LiMgSb (F-43m), (331) surface by r2SCAN+rVV10 → surface energy per unit area 0.65 J/m2